Calculated properties

With r2SCAN+U shifted to the HSE06 gap, we obtain for Na2NiCoF8 in Cmmm a threshold energy for direct absorption of 1 per micrometer of 3.70 eV, a computed onset–gap separation (E_onset − E_gap) of 0.14 eV, a threshold energy for direct absorption of 10 per micrometer of 4.28 eV, a 589 nm absorption coefficient due to k-conserving transitions of 0.00 per μm and a η_max of an ideal 0.5 μm thick solar cell (direct transitions only) of 0.4 %.
With r2SCAN+U shifted to the HSE06 gap, we obtain for Mn4Nb2O9 in P-3c1 a threshold energy for direct absorption of 1 per micrometer of 3.58 eV, a computed onset–gap separation (E_onset − E_gap) of 0.06 eV, a threshold energy for direct absorption of 10 per micrometer of 3.82 eV, a 589 nm absorption coefficient due to k-conserving transitions of 0.00 per μm and a η_max of an ideal 0.5 μm thick solar cell (direct transitions only) of 0.9 %.